r2SCAN meta-GGA run on Rh4GaSi3 in #146 finished: unscreened plasma energy of free electrons = 3.02 eV, lowest plasmon = 21.35 eV, sunlight absorbed by an opaque piece = 54 %, daylight through a 10 nm film = 28 %, width of hyperbolic range = 0.00 eV, mean interband ε2 from 800 to 2500 nm = 19
r2SCAN meta-GGA run on TiMoB4 in Immm finished: unscreened plasma energy of free electrons = 6.34 eV, least unscreened plasma energy over polarisations = 5.62 eV, lowest plasmon = 23.69 eV, plasmonic quality −ε1/ε2 at 633 nm = 0.72, sunlight absorbed by an opaque piece = 31 %, daylight through a 10 nm film = 25 %
r2SCAN meta-GGA run on MgHf2Rh4Sn in #166 finished: unscreened plasma energy of free electrons = 3.73 eV, lowest plasmon = 14.48 eV, sunlight absorbed by an opaque piece = 50 %, daylight through a 10 nm film = 35 %, width of hyperbolic range = 0.00 eV, mean interband ε2 from 800 to 2500 nm = 23
r2SCAN meta-GGA run on Pt5Ge2 in #15 finished: unscreened plasma energy of free electrons = 3.31 eV, least unscreened plasma energy over polarisations = 2.86 eV, plasmonic quality −ε1/ε2 at 633 nm = 0.19, sunlight absorbed by an opaque piece = 39 %, daylight through a 10 nm film = 21 %, mean interband ε2 from 800 to 2500 nm = 46